First-principles data

[r2SCAN+rVV10] I4/mmm Pt2Si(112) on R-3m KNdS2(10-14): shortest distance across = 2.45 Å, interface dipole = 2.10 eV
[r2SCAN+rVV10] P42/mnm RuO2(100) on Fm-3m Co2FeAl(110): shortest distance across = 1.82 Å
[r2SCAN+rVV10] Fm-3m NiSi2(110) on P42/mnm TiO2(100): shortest distance across = 1.69 Å, interface dipole = -0.750 eV
[r2SCAN+rVV10] I4/mcm W5Si3(110) on Cmcm Al2TiO5(010): shortest distance across = 1.72 Å, interface dipole = -0.0614 eV
[r2SCAN+rVV10] P63/mmc V2AlC(0001) on P21/m HfS3(001): shortest distance across = 2.25 Å, interface dipole = 0.26 eV
[r2SCAN+rVV10] P63/mmc Ti2AlN(0001) on R-3m Bi2Te3(0001): shortest distance across = 2.67 Å
[r2SCAN+rVV10] Fd-3m TiW(111) [bcc (111)] on I4/mmm Sm2O2Te(103): shortest distance across = 1.91 Å, interface dipole = 0.30 eV
[r2SCAN+rVV10] I4/mcm W5Si3(100) on Fm-3m PbSe(100): shortest distance across = 2.51 Å
[r2SCAN+rVV10] Fm-3m Rh(111) on P-3m1 CaZn2As2(0001): shortest distance across = 2.41 Å, interface dipole = 1.25 eV
[r2SCAN+rVV10] Fm-3m Ir2P(111) on Fddd RuGa2(001): shortest distance across = 2.46 Å, interface dipole = 0.686 eV
[r2SCAN+rVV10] Pm-3m ErMg(100) on Pmc21 AlGaN2(100) [wurtzite (11-20)]: shortest distance across = 2.13 Å, interface dipole = -1.48 eV
[r2SCAN+rVV10] I-43d Sc4C3(110) on Cc Cu2GeS3(010): shortest distance across = 1.95 Å